Cu2GaAlSe4 (space group I-4) | PET-OMAD-S (machine-learned potential) | volume of the conventional unit cell (16 atoms): 342.2 Å³
Ag2ZnGeSe3Te (space group Amm2) | r2SCAN | unit cell volume: 843.4 Å³ | number of formula units Z: 4 | volume per atom: 26.36 Å³
ZrAsPS6 (space group Pm) | PET-OMAD-S (machine-learned potential) | cell volume (18 atoms): 457.4 Å³ | volume per atom: 25.41 Å³
TiHfIn (space group P4/nmm) | MACE-MPA-0 (machine-learned potential) | volume of the unit cell (6 atoms): 128.9 Å³
beta′-NbRu | PBE | cell volume V: 31.89 Å³ | number of formula units Z: 1 | volume per atom: 15.95 Å³
Mn4OsGe (space group Cmmm) | PBEsol (remark: doubtful) | unit cell volume: 143.1 Å³ | number of formula units Z: 2 | volume per atom: 11.93 Å³
BAsO3 (space group P21) | r2SCAN | volume of the conventional unit cell (10 atoms): 147.5 Å³
Nb (space group Im-3m) | PBEsol | unit cell volume: 34.86 Å³ | number of atoms in the cell: 2
BiAsF10 (space group P4/m) | PBE+D3 | volume of the unit cell (12 atoms): 182.4 Å³
Ru2PdIrSi2 (space group P-6m2) | MACE-MPA-0 (machine-learned potential) | unit cell volume: 81.36 Å³ | number of formula units Z: 1
Y2BiNbO7 (space group Imma) | PBE | unit cell volume (44 atoms): 620.6 Å³
CsSmCdSe3 (space group Cmcm) | PBEsol | cell volume V (Z = 4): 752.9 Å³
YV3O9 (space group C2/c) | HSE06 | unit-cell volume: 962.0 Å³ | number of atoms in the cell: 52
Fr4CuBr3 (space group Cmmm) | HSE06 | unit cell volume (Z = 2): 856.5 Å³ | volume per atom: 53.53 Å³
Mn3PtN (space group P4/nmm) | r²SCAN+rVV10 | unit cell volume (10 atoms): 126.8 Å³ | volume per atom: 12.68 Å³
Ti3TaTl2C2 (space group P3m1) | PET-MAD-S 1.6 (machine-learned potential) | volume of the conventional unit cell (8 atoms): 123.4 Å³
MgZnO2 (space group P3m1) | LDA | volume of the conventional unit cell: 45.87 Å³ | number of atoms in the cell: 4
Rb2K2CdP2 (space group R-3m) | HSE06 | volume of the conventional unit cell (hexagonal axes, 21 atoms): 813.6 Å³
MgZrPd2 (space group P63/mmc) | optPBE-vdW | unit cell volume (8 atoms): 146.3 Å³
LaAgAl6 (space group P4/mmm) | r²SCAN+SOC | volume of the conventional unit cell (8 atoms): 162.6 Å³
MgSiN2 (space group R3m) | SCAN | volume of the unit cell (hexagonal axes, Z = 3): 129.0 Å³ | volume per atom: 10.75 Å³
Ni6Pt2Ge (space group C2/m) | r2SCAN | unit cell volume (18 atoms): 216.2 Å³
CsPb2InBr8 (space group P-1) | r²SCAN+rVV10 | volume of the conventional unit cell: 413.4 Å³ | number of atoms in the cell: 12 | volume per atom: 34.45 Å³
LiMn3O6 (space group C2/m) | r²SCAN+U | volume of the unit cell: 214.4 Å³ | number of formula units Z: 2 | volume per atom: 10.72 Å³